First-principles data

At the vdW-DF-cx level, Cs$_{2}$Sr$_{2}$Te$_{3}$ (No. 166) shows a net magnetic moment of 0.00 μB per formula unit.
According to r²SCAN, Ti$_{3}$CrAl$_{2}$ (No. 65) has a net magnetic moment of 0.00 μB per formula unit.
According to r²SCAN, CaMnZnP$_{2}$ (No. 10) has a net magnetic moment of 0.00 μB per formula unit.
At the r²SCAN level, CsScSiO$_{4}$ (No. 216) shows a net magnetic moment of 0.00 μB per formula unit.
At the r2SCAN+rVV10 level, Rb$_{2}$ZnS$_{2}$ (No. 72) shows a net magnetic moment of 0.00 μB per formula unit.
According to r2SCAN+rVV10, KPtTe (No. 51) has a net magnetic moment of 0.00 μB per formula unit.
At the GGA-PBEsol level, FeCoO2 (P3m1) (remark: another spin order may be lower) shows a net magnetic moment of 6.97 μB per formula unit.
At the r2SCAN+rVV10 level, Na2SnBi3 (Pmn21) shows a net magnetic moment of 0.00 μB per formula unit.
At the r²SCAN level, Fe$_{2}$CrVO$_{6}$ (No. 146) shows a net magnetic moment of 5.0 μB per formula unit.
According to HSEsol, Ga$_{2}$AlAs$_{3}$ (No. 36) has a net magnetic moment of 0.00 μB per formula unit.
According to r²SCAN, YHf$_{2}$Ru$_{3}$ (No. 123) has a net magnetic moment of 0.00 μB per formula unit.
At the HSE level, ZnBeTe2 (Pna21) shows a net magnetic moment of 0.00 μB per formula unit.
According to r²SCAN, LiBaAs (P63/mmc) has a net magnetic moment of 0.00 μB per formula unit.
According to r²SCAN, RuCo3 (C2/m) (remark: another spin order may be lower) has a net magnetic moment of 6.61 μB per formula unit.
According to r2SCAN+U, delafossite cuprous chromite has a net magnetic moment of 0.00 μB per formula unit.
At the r²SCAN level, K$_{2}$PdTe (No. 63) shows a net magnetic moment of 0.00 μB per formula unit.
At the r²SCAN level, SiB$_{2}$O$_{5}$ (No. 19) shows a net magnetic moment of 0.00 μB per formula unit.
At the r2SCAN+U level, manganese iodide (No. 164) shows a net magnetic moment of 0.00 μB per formula unit.
At the TM level, CoMn7 (Fm-3m) (remark: doubtful; another spin order may be lower) shows a net magnetic moment of 2.79 μB per formula unit.
According to HISS, Co$_{8}$Ga (No. 139) has a net magnetic moment of 13.42 μB per formula unit.
According to r²SCAN, Zr6Pd7Al16 (Fm-3m) has a net magnetic moment of 0.00 μB per formula unit.
According to r²SCAN, La$_{3}$Sn (No. 63) has a net magnetic moment of 0.00 μB per formula unit.
At the r2SCAN+rVV10 level, boron disulfide (No. 14) shows a net magnetic moment of 0.00 μB per formula unit.
According to r²SCAN, hexagonal Gd2O3 (P-3m1) has a net magnetic moment of 0.00 μB per formula unit.
At the r2SCAN+rVV10 level, RaSbO$_{3}$ (No. 225) shows a net magnetic moment of 0.00 μB per formula unit.
At the WC level, FeCo$_{2}$Ni$_{3}$ (No. 12) (remark: another spin order may be lower) shows a net magnetic moment of 7.87 μB per formula unit.
According to DFT-LDA, VSiCSn (No. 25) (remark: not the ground state) has a net magnetic moment of 0.82 μB per formula unit.
According to r²SCAN, Y4GeTe3 (Pm-3m) has a net magnetic moment of 0.00 μB per formula unit.
According to GGA-PBEsol, Co2Pd (I4/mcm) (remark: another spin order may be lower) has a net magnetic moment of 4.04 μB per formula unit.
According to r²SCAN, Ti$_{3}$AlH$_{3}$ (No. 223) (remark: the magnetic order is undecided) has a net magnetic moment of 1.34 μB per formula unit.
According to GGA-PBEsol, LuCrGe2 (Cmcm) (remark: another spin order may be lower) has a net magnetic moment of 1.73 μB per formula unit.
According to HSE, Zr$_{2}$CoAs$_{2}$ (No. 194) (remark: other calculations of this phase find no net moment) has a net magnetic moment of 0.97 μB per formula unit.